Calculated properties

LiNbO2(0001) covered by Ag2F(10-10) was studied in r²SCAN+rVV10 (remark: this method failed a lab check: work of separation), where its work of separation equals 1.75 J/m². Within r2SCAN meta-GGA, CaCuP [P6_3/mmc] is found to have a shear modulus of 57.4 GPa, a Young's modulus of 139 GPa, a Poisson ratio of 0.21, a density of 4.07 g/cm³, a hydrostatic bulk modulus of 77.0 GPa and a universal anisotropy index of 0.46. Within r2SCAN meta-GGA, ZrCrIn5 [P4/mmm] is found to have a volume of 22.4 Å³/atom. Fe2ZrAl [Fm-3m] was studied in r2SCAN meta-GGA, where its unscreened plasma energy of free electrons equals 2.99 eV, its lowest plasmon equals 16.72 eV, its sunlight absorbed by an opaque piece equals 45 %, its daylight through a 10 nm film equals 29 % and its mean interband ε2 from 800 to 2500 nm equals 37. Within r²SCAN+rVV10, Mg2HgZnSe4 (110) [I-42m] is found to have a surface energy of 0.52 J/m2. Within r²SCAN+rVV10, SrYGa3O7 [Cmm2] is found to have a magnetic moment of 0.00 μB/atom. A neutral Ge vacancy (V_{Ge}) in BeZnGe2As4 [I-4] (site 2d at 0 0.5 0.75, Ge-rich) was studied in r2SCAN meta-GGA (remark: ends as As on Ge's site beside a vacancy of As), where its formation energy equals 2.03 eV. NiPtS4 [P2/m] (at 600 K) was studied in r²SCAN+rVV10, where its cubic forces at classical thermal displacements percent of harmonic equals 20, its four phonon percent of heat carrying phonons scattering equals 9 and its tunnelling percent of conductivity equals 0.00. The (110) surface of MgScZrIr [F-43m] (18.8 Å film) was studied in GGA-PBEsol (remark: doubtful: the cells may differ in a second way, such as a distortion that only some of them made, so their differences needn't come from the stated change), where its surface energy equals 1.01 J/m2. Cs2PdI6 [I4/mmm] was studied in r²SCAN+rVV10, where its density equals 5.20 g/cm³. Within r2SCAN meta-GGA, tantalum monosulfide [P6_3/mmc] (remark: without LO-TO splitting) is found to have a highest zone-center phonon of 376 cm-1. Within GGA-PBEsol, Rh2NiSb [I4/mmm] is found to have a longitudinal speed of sound in a polycrystal of 5.333 km/s, a transverse speed of sound in a polycrystal of 2.588 km/s and an elastic Debye temperature of 358.1 K.